First-principles data

When orthorhombic strontium palladium hydride Sr2PdH4 (Pnma) (temperature: 600, bands: hse06, doping: 20) is calculated with Boltzmann transport with scattering in proportion to the density of states (r²SCAN's bands fitted to HSE06's, with spin-orbit coupling), the n-type Seebeck coefficient S (n = 10²⁰ cm⁻³, T = 600 K, scattering rate ∝ DOS) is -224 uV/K and the thermopower at p = 10²⁰ cm⁻³ and T = 600 K with a scattering rate proportional to the density of states is 182 uV/K.